Simulation summary

## alpha-Ce2S3 (Pnma)
r²SCAN results
unit cell volume: 486.2 Å³
number of atoms in the cell: 20
volume per atom: 24.31 Å³

## Ru2CO (R3m)
LDA results
unit cell volume (hexagonal axes): 123.1 Å³
number of formula units Z: 3

## MoW3S7Te (P3m1)
SCAN+rVV10 results
unit cell volume (12 atoms): 225.9 Å³

## SrCaIrAuIn4 (P1)
r²SCAN results
unit cell volume: 383.2 Å³
number of atoms in the cell: 16

## V2O5 (P-4m2)
r²SCAN results
unit cell volume (Z = 2): 175.8 Å³

## SrMgRh2N2 (P4/mmm)
PBEsol results
unit cell volume: 94.54 Å³
number of atoms in the cell: 6

## RbTmW2O8 (P-1)
HSE06 results
unit cell volume (Z = 2): 316.8 Å³

## Li2CaGeO4 (I-42m)
PBE results
unit cell volume (16 atoms): 180.5 Å³

## GeF3 (P21/c)
r²SCAN results
unit cell volume: 451.8 Å³
number of formula units Z: 8

## NiCuAl6 (P-6m2)
LDA results
unit cell volume: 116.2 Å³
number of formula units Z: 1

## In4NP3 (P3m1)
r²SCAN+D3(BJ) results
unit cell volume: 182.2 Å³
number of formula units Z: 1

## TiNbMoC2 (R3m)
PBEsol results
unit cell volume (hexagonal axes): 178.6 Å³
number of atoms in the cell: 15
volume per atom: 11.91 Å³